r²SCAN+rVV10 run on Cu1 In5 S4 Se4 (P4̄2m), at T = 300 K finished: lattice thermal conductivity (a) = 4.0 W/(m K), lattice thermal conductivity (b) = 4.0 W/(m K), lattice thermal conductivity (c) = 2.9 W/(m K)